First-principles data

- Sr2PuO4 in Pbam: r²SCAN shifted to the HSE06 gap real part of the refractive index for E ∥ a at 589 nm 1.91, index of refraction along b at a wavelength of 589 nm 1.96, n$_{c}$(589 nm) 1.98
- ordered CsCaP$_{0.5}$As$_{0.5}$ in P4mm: MACE-MPA-0 (machine-learned potential) volume per atom 35.2 Å³/atom
- orthorhombic Ag$_{3}$Sn(100)/cubic CoSi(111) stack: r²SCAN+rVV10 ideal work of separation (W$_{sep}$) 2.55 J/m², shortest interatomic distance across the interface 2.48 Å, work function of Ag$_{3}$Sn minus that of CoSi -0.651 eV
- MnRuPdAl in F$\bar{4}$3m, on the lattice of MnRuNiAl: PBEsol N(E) within ~0.2 eV of E$_{F}$ 0.534 states/eV per atom, average Fermi velocity 1.817 10⁵ m/s, electron spin polarization in an energy window around E$_{F}$ 78.28 %, largest atomic spin magnetic moment 3.257 Bohr magnetons
- ZnAu$_{2}$F$_{8}$ in P2$_{1}$/c, point defect F$_{i}$: r²SCAN with HSE06 band edges ZPL (h⁺ capture at q = -1) 2.10 eV, reorganisation energy λ for hole capture by a centre of charge -1 0.69 eV, luminescence band maximum for radiative capture of a hole by the defect with charge -1 1.41 eV, full width at half maximum of the emission band at 300 K for hole capture at charge -1 0.46 eV
- In$_{2}$BiTe in R$\bar{3}$m: LDA B$_{0}$ 53 GPa
- NiFeGaO$_{4}$ in Imma, at 600 K: r²SCAN+U κ$_{L}$ along a in a single 100 nm grain 6.6 W/(m·K), b-axis κ$_{ph}$ within one 100 nm crystallite 7.5 W/(m·K), lattice contribution to the thermal conductivity along c within one grain of size 100 nm 6.9 W/(m·K)
- β-gallia-structured Al$_{2}$O$_{3}$(100)–Au(111) interface: r²SCAN+rVV10 (remark: this method failed a lab check: a work of adhesion's change between two substrates) separation work 0.53 J/m², W$_{adh}$ (upper limit 2 × metal surface energy) 0.53 J/m², contact angle (CA) 125 ° [lab value: Au on Al2O3: work of adhesion = 0.53 J/m² (polycrystal, solid metal, sintered at 1000 C in air)]
- CrMnCoGe in F$\bar{4}$3m: r2SCAN mean Cr Bader volume 11.3 Å^3, mean Mn Bader volume 11.3 Å^3, mean Co Bader volume 12.4 Å^3, mean Ge Bader volume 15.6 Å^3
- YGe$_{3}$ in Cmcm: r2SCAN average on-site IFC (Y) 127 N/m, average on-site IFC (Ge) 99 N/m
- K$_{8}$Sr$_{4}$Hg$_{4}$BiSb$_{3}$As$_{4}$ in Pm: HSE06 with spin-orbit coupling direct–fundamental bandgap difference ΔE$_{g}$ in HSE06 with SOC 0.00 eV
- HfSn2O6 in P-31m, +1.2% uniaxial strain along [0001]: HSE06 calculated electronic band gap 4.90 eV